First-principles data

PtO$_{2}$ [R$\bar{3}$m] by r2SCAN+D3(BJ) => formation energy from the elements -0.6 eV per atom [experimental value: PtO2 (phase not stated): formation enthalpy = -134 kJ/mol (298 K)]
Gd3Au4Al2 [C2/m] by r²SCAN => N(E$_{F}$) with SOC 0.53 per eV per atom
Y$_{6}$Ir$_{5}$ (001) [Immm] by r2SCAN+rVV10 => vacuum work function 3.0 eV
CsPb$_{2}$IF$_{4}$ [P4/mmm] by r²SCAN => E_above_hull 35 meV/atom, crystal binding energy relative to isolated atoms 3.71 eV per atom, calculated density 6.48 g cm⁻³, ΔE$_{f}$ with SOC -2.240 eV per atom
KO$_{2}$Cl [Cmcm] by HSE => theoretical largest gap near E$_{F}$ 4.159 eV, theoretical ε(lowest unoccupied) − ε(highest occupied) 4.159 eV
YPt9Al2 [P4/mmm] by r²SCAN => ε$_{2}$^inter(0.5 eV) 35, ε$_{2}$^inter(0.75 eV) 46, ε$_{2}$^inter(1 eV) 47, ε$_{2}$^inter(1.25 eV) 28, ε$_{2}$^inter(1.5 eV) 22, ε$_{2}$^inter(2 eV) 32
YAgTe$_{2}$ [P$\bar{4}$2$_{1}$m] by r2SCAN and r2SCAN+rVV10 (remark: signs depend on the cell's orientation) => electro-optical coefficient r41 0.90 pm/V, electro-optical coefficient r63 0.08 pm/V
Tl$_{3}$HoAs$_{2}$O$_{6}$ [P$\bar{3}$m1] by r²SCAN => average Bader volume of Tl 28.2 Å³, average Bader volume of Ho 12.8 Å³, average Bader volume of As 19.0 Å³, average Bader volume of O 14.1 Å³
MgCoRh$_{2}$N [P4/mmm] by r²SCAN => plasma frequency 3.05 eV, RMS Fermi velocity 2.77 ×10⁵ m/s, bulk resistivity × electron mean free path 16.8 ×10⁻¹⁶ Ω m², ħω_p,min 2.26 eV, largest principal plasma frequency 3.38 eV, resistivity–mean free path product along the best axis 13.7 ×10⁻¹⁶ Ω m²
Sr2GeF8 [C2/m], holes by r2SCAN+SOC => S (900 K, doping 1e+18 cm⁻³) 824 μV/K, S (900 K, doping 1e+19 cm⁻³) 626 μV/K, S (900 K, doping 1e+20 cm⁻³) 428 μV/K, S (900 K, doping 1e+21 cm⁻³) 232 μV/K
Na$_{2}$LaSbTe$_{4}$ [P2/m] by DFT-LDA (remark: doubtful: it includes the strain energy of another functional's geometry) => formation energy from the elements -0.9 eV per atom
Y3IrAl3Ge2 [P-62m] by r²SCAN => EFG V$_{zz}$ (Y) 2.70 ×10²¹ V/m², (V$_{xx}$ − V$_{yy}$)/V$_{zz}$ at the Y site 0.40, EFG V$_{zz}$ (Al) -3.15 ×10²¹ V/m², (V$_{xx}$ − V$_{yy}$)/V$_{zz}$ at the Al site 0.40, magnitude of the Al quadrupole coupling constant 11.2 MHz, highest Al NQR frequency 3.25 MHz